{"formula": "face-centered cubic rhodium", "xc": "revPBE", "unit cell volume [Å³]": 56.92, "number of atoms in the cell": 4, "volume per atom [Å³]": 14.23}
{"formula": "CuPdLi", "sg": "Imma", "xc": "PBEsol", "cell volume V [Å³]": 175.0, "number of formula units Z": 4, "volume per atom [Å³]": 14.59}
{"formula": "ordered GaSe0.75S0.25", "sg": "P3m1", "xc": "r²SCAN+D3(BJ)", "unit cell volume (8 atoms) [Å³]": 189.8, "volume per atom [Å³]": 23.73}
{"formula": "TlKS2", "sg": "I4/mcm", "xc": "r²SCAN+D3(BJ)", "volume of the unit cell [Å³]": 406.8, "number of formula units Z": 4, "volume per atom [Å³]": 25.42}
{"formula": "Zn2Cd2AsPI2", "sg": "Pc", "xc": "r²SCANh", "cell volume V [Å³]": 472.3, "number of formula units Z": 2}
{"formula": "Ba4AcIn2SnO10", "sg": "P4/mmm", "xc": "r2SCAN", "conventional cell volume (36 atoms) [Å³]": 611.3, "volume per atom [Å³]": 16.98}
{"formula": "Ru5PdTa2Si4", "sg": "I4/mmm", "xc": "PET-MAD-S 1.6 (machine-learned potential)", "unit-cell volume [Å³]": 328.0, "number of atoms in the cell": 24}
{"formula": "Co5Ti4Mg", "sg": "P4/mmm", "xc": "r2SCAN", "unit-cell volume [Å³]": 134.4, "number of atoms in the cell": 10, "volume per atom [Å³]": 13.44}